With SevenNet-l3i5 (machine-learned potential), we obtain for NbPS4 (space group I-4, No. 82) a conventional cell volume (12 atoms) of 334.3 Å³.